compound  symmetry  case  theory  remark  result  measured
η-MgZn2  P63/mmc  -  r2SCAN  -  colour CIELAB (L*) 91; colour CIELAB (a*) 0.00; colour CIELAB (b*) -1; colour CIELAB (C*) 1  -
Ni5Si3  Cmmm  -  r2SCAN  -  states at the Fermi level per eV per atom of its element (Ni 3d) 0.43; states at the Fermi level per eV per atom of its element (Si 3p) 0.24  -
Ca2Ge7O16  P-4b2  O-site vacancy (VO), site 8i at 0.0 0.38 0.25  r2SCAN with HSE06 band edges  further charges may be stable  transition level above valence band (+2/0) 2.79 eV; transition level below conduction band (+2/0) 2.27 eV  -
Pd2Si2Sr  I4/mmm  -  r2SCAN  -  net moment 0.0 μB per atom  -
Am2RbS8Sb  Cm  -  r2SCAN+rVV10  -  computed band gap 0.0 eV  -
B4TbW  Pbam  at 300 K  r2SCAN  -  cubic forces at classical thermal displacements percent of harmonic 11; four phonon percent of heat carrying phonons scattering 2; tunnelling percent of conductivity 1  -
MnCmOTe2  C2/m  -  r2SCAN  -  net moment 4.12 μB per formula unit; magnetisation 0.42 T; spin polarisation at Fermi level 68 %  -
Ga3Pt2Zn  Pmc21  -  r2SCAN  -  unscreened plasma energy of free electrons 4.99 eV; least unscreened plasma energy over polarisations 3.93 eV; lowest plasmon 16.92 eV; sunlight absorbed by an opaque piece 42 %; daylight through a 10 nm film 21 %; width of hyperbolic range 0.00 eV  -
Fe6PdPt  Cmmm  -  r2SCAN  -  states at Fermi level with spin-orbit coupling 0.65 per eV per atom  -
fcc Ni(100) on top of tetragonal HfO2(001)  -  -  r2SCAN+rVV10 with HSE06 band edges  this method failed a lab check: a barrier's change between two metals on one substrate  electron barrier 1.76 eV; hole barrier 4.54 eV  Ni on HfO2: Schottky barrier for electrons = 3.4 eV (ALD film on (100) Si, internal photoemission)
C15H13ClN2O2  P-1  -  r2SCAN+rVV10  -  electrons per atom (filled shells, C 2p) 2.7; band centre from the valence band top (filled shells, C 2p) -5.15 eV; electrons per atom (filled shells, H 1s) 0.7; band centre from the valence band top (filled shells, H 1s) -6.05 eV; electrons per atom (filled shells, O 2p) 4.4; band centre from the valence band top (filled shells, O 2p) -4.04 eV  -
B4ScTa  Immm  -  r2SCAN  -  energy of formation -0.9 eV per atom  -
PuWN3  Ama2  -  r2SCAN  -  net moment 0.0 μB per atom  -
(211)-oriented filled skutterudite Fe4P12Y surface  -  P termination above FeP2 (out of Fe2P2) and P  r2SCAN  -  work function 4.8 eV  -
orthorhombic Au2O3(010) covered by orthorhombic SiS2(010)  -  -  r2SCAN+rVV10 with HSE06 band edges  -  valence offset (film less substrate) -0.39 eV; conduction offset (film less substrate) 0.98 eV  -
AsC2GaTa4  P-6m2  -  r2SCAN  -  colour CIELAB (L*) 75; colour CIELAB (a*) 3; colour CIELAB (b*) 0.00; colour CIELAB (C*) 3  -
CSe8Si3  C2  -  PBEsol+D3(BJ)  -  mean electron mass 0.88 electron masses  -
AgAsNiO5  P-1  -  r2SCAN+U  -  energy above hull 120 meV/atom; density 5.56 g/cm³  -
YFe2GeSi  I4mm  -  r2SCAN  -  volume 16 Å³ per atom  -
GaAl2B2N5  R3m  -  r2SCAN  -  volume 9 Å³ per atom  -
KBr2F11  I4/mcm  -  r2SCAN  -  distance to the next valence band 0.00 eV  -
Cu8Mg3Sr  P3m1  Mn on the Cu site (MnCu) (next to 6 Cu, 3 Mg and 3 Sr), 1 in 24  HSE06  -  density of states within about 0.4 eV of the Fermi level 0.324 states/eV per atom; spin polarisation near the Fermi level -3.81 %; net spin moment of the cell 4.428 μB; largest spin moment on one atom 4.461 μB  -
InMg2N  R-3m  -  r2SCAN  -  nearest neighbours (Mg–N) 2.12 Å; nearest neighbours (In–In) 3.22 Å  -
Ag4MgSb2  R-3m  -  r2SCAN  -  states at the Fermi level per eV per atom of its element (Ag 4d) 0.039; states at the Fermi level per eV per atom of its element (Sb 5s) 0.014; states at the Fermi level per eV per atom of its element (Sb 5p) 0.45  -